DFT results

| formula | space group | functional | remark | formation energy [eV per atom] | experimental value |
|---|---|---|---|---|---|
| KCaCl$_{3}$ | R3c | r2SCAN meta-GGA | - | -2.56 | KCaCl3 (orthorhombic, Pnma): formation enthalpy = -1244.3 kJ/mol (298 K) |
| CsAu$_{3}$Se$_{2}$ | P-3m1 | MS2 | doubtful: it includes the strain energy of another functional's geometry | -0.37 | - |
| Zr$_{3}$Ni$_{2}$S$_{2}$ | R-3m | r2SCAN meta-GGA | - | -1.02 | - |
| WNbCSi | P3m1 | WC | - | -0.19 | - |